Computed values

PtSbS (210) (P2₁3, cubic), S termination above S and 2 Pt | r²SCAN | surface formation energy: 0.64 J m⁻²
LaTiSbO₆ (P3̄1c, trigonal) | r²SCAN | static k value: 21.9
Cs3InGa8 (I-4m2) | r²SCAN | electron effective mass m*: 0.27 m0
Ca8La8Mn7Fe8ZrO48 (P1) | r²SCAN+U | volumetric mass density: 5.64 g/cm³ | energy relative to competing phases: 10 meV per atom
Sn₂Pb₂CGe₃ (Pmm2, orthorhombic) | GGA-PBEsol | bulk modulus K: 55 GPa
Y₂Cu₃AuGa₄ (P4̄m2, tetragonal) | r²SCAN | theoretical E_gap with SO coupling: 0.00 eV
CuAuF5 (P-1) | HSE06 | theoretical smallest direct band-gap energy Eg,dir: 3.18 eV | theoretical E_gap with SO coupling: 3.21 eV
NiRuZnSn (F4̄3m, cubic) | r²SCAN | ε2 at 0.5 eV excluding the intraband (Drude) term: 48 | ε2 at 0.75 eV excluding the intraband (Drude) term: 26 | ε2 at 1 eV excluding the intraband (Drude) term: 22 | ε2 at 1.25 eV excluding the intraband (Drude) term: 19 | ε2 at 1.5 eV excluding the intraband (Drude) term: 19 | ε2 at 2 eV excluding the intraband (Drude) term: 13
SrMg₂S₃ (P3̄m1, trigonal), Ni_{Mg} | r²SCAN with HSE06 band edges | no. of unpaired e⁻ (charge +2): 0.00 | no. of unpaired e⁻ (charge +1): 1 | no. of unpaired e⁻ (charge 0): 2 | no. of unpaired e⁻ (charge -1): 1 | no. of unpaired e⁻ (charge -2): 0.00
BaCaMgCd₆P₆ (P312, trigonal) | HSE06 | theoretical smallest direct band-gap energy Eg,dir: 0.85 eV | theoretical E_gap with SO coupling: 0.82 eV
2H-MoSe₂, Vac_{Mo} | r²SCAN+rVV10 with HSE06 band edges | emission linewidth at 300 K for electron capture by the 0 charge state: 0.20 eV
SmBO₃ (P1̄, triclinic), Vac_{O}, atomic position 2i: 0.03, 0.03, 0.77 | r²SCAN with HSE06 band edges (remark: further charges may be stable; 4f levels left out) | transition level ε(+2/0) measured from the VBM: 4.06 eV | transition level ε(+2/0) measured down from the CBM: 2.91 eV | transition level ε(0/-1) measured from the VBM: 5.71 eV | transition level ε(0/-1) measured down from the CBM: 1.25 eV | transition level ε(-1/-2) measured from the VBM: 5.82 eV | transition level ε(-1/-2) measured down from the CBM: 1.15 eV
Ag3SF6 (Cmc21) | r²SCAN+rVV10 | ε2 at 0.5 eV excluding the intraband (Drude) term: 0.00 | ε2 at 0.75 eV excluding the intraband (Drude) term: 0.00 | ε2 at 1 eV excluding the intraband (Drude) term: 0.00 | ε2 at 1.25 eV excluding the intraband (Drude) term: 0.00 | ε2 at 1.5 eV excluding the intraband (Drude) term: 0.00 | ε2 at 2 eV excluding the intraband (Drude) term: 0.36
CoSi26C27 (F-43m), element: Co, hole: whole | r²SCAN, with a whole hole | absorption cross-section at the first Co K-edge peak with a full core hole: 0.0189 Mb
BaSrSi (Pnma, orthorhombic) | r²SCAN | distance to the convex hull: 0.0 meV per atom | cohesive energy: 3.31 eV atom⁻¹ | volumetric mass density: 3.87 g/cm³
Li₂VF₄ (Imma, orthorhombic) | r²SCAN+U | highest magnetic moment on any atom: 2.23 μB | saturation magnetic polarisation Js: 0.00 T | energetic preference for ferromagnetism over the lowest-lying alternative ordering: -55 meV per magnetic atom
Cs₄Mg₂Cd₂As₃P (Fmm2, orthorhombic) | PET-MAD-S 1.6 (machine-learned potential) | formation energy per atom: -0.69 eV atom⁻¹
Hf₃V₈Mn (P4̄m2, tetragonal), double counting: fixed, bands: r2scan, kelvin: 600 | r²SCAN+DMFT at 600 K with a fixed double counting, paramagnetic | theoretical paramagnetic-phase band gap from dynamical mean-field theory: 0.0 eV | DFT+DMFT mass enhancement factor: 1.30 | long-lived local magnetic moment (DMFT): 1.44 μB | instantaneous local moment (DFT+DMFT): 2.65 μB
Cu2MnInS4 (I-42m) | HSE06 | theoretical Eg (one spin channel): 2.57 eV
RbNa₂AgO₂ (Pnnm, orthorhombic) | r²SCAN | hole effective mass along the c axis: 7.1 m0 | effective hole mass parallel to a: 7.5 m0 | hole eff. mass (b direction): 23 m0
Sc2In2AlN5 (R3m), at 4 GPa | r²SCAN | lowest optical-branch frequency at the BZ center (negative for an imaginary mode): 89.54 cm^-1 | average high-frequency dielectric constant: 7.549 | orientationally averaged refractive index in the long-wavelength limit: 2.748 | ne − no: -0.030
MnAl (I41/amd) | r²SCAN | EFG tensor eigenvalue Vzz for Mn: -4.42 ×10²¹ V/m² | η of the EFG at Mn: 0.00 | size of the Mn NMR quadrupolar coupling CQ: 35.2 MHz | highest nuclear quadrupole resonance frequency of manganese: 10.6 MHz | EFG tensor eigenvalue Vzz for Al: 1.34 ×10²¹ V/m² | η of the EFG at Al: 0.00
CsSO₃F (P2₁/c, monoclinic) | r²SCAN shifted to the HSE06 gap | threshold energy for direct absorption of 1 per micrometer: 8.68 eV | theoretical energy difference ΔE (absorption onset minus band gap): 1.25 eV | threshold energy for direct absorption of 10 per micrometer: 9.67 eV | direct-transition absorption coefficient α(589 nm): 0.00 per μm | ideal solar conversion efficiency of a 0.5 micron thick PV cell without phonon-assisted absorption: 0.0 %
CsZn₂PuBr₈ (R3̄, rhombohedral) | r²SCAN+rVV10 | energy offset ΔE to the next same-spin valence band: 0.18 eV | separation of the valence-band edges of the two spin channels: 0.71 eV
Na₃Ba₂CaSb₂Bi (Amm2, orthorhombic) | LDA | directional harmonic mean hole mass ⟨1/mh*⟩⁻¹: 0.217 m0
inverse Heusler Fe₂CoGa | r²SCAN + spin-orbit coupling | Co orbital magnetic moment (spin quantization axis along a): 0.076 μB
Cu₂CdSiSSe₃ (Cm, monoclinic) | HSE06 | max. Γ phonon freq. (computed cell): 477.9 cm^-1
Tm2CrS4 (Pca21) | r²SCAN | energy offset ΔE to the next same-spin valence band: 0.00 eV
La₄Ga₂P (C2/m, monoclinic) | r²SCAN | Ga–Ga nearest-neighbor distance: 2.65 Å | dNN(La–P): 2.92 Å
TiCoGe₂ (Pbam, orthorhombic) | r²SCAN | bulk modulus K: 154 GPa
alpha-Na₃UO₄ | r²SCAN+U | distance to the convex hull: 6 meV per atom | volumetric mass density: 5.65 g/cm³
CuSnIrS₄ (101) (Imma, orthorhombic), Cu termination above 2 S | r²SCAN | E_vac − EF: 6.00 eV